Computed values

compound, symmetry, theory, coefficient of the T-linear term in the electronic heat capacity [mJ/(mol K²)]
Ru2Si, "Fm-3m, no. 225", PBEsol+DMFT, 9.765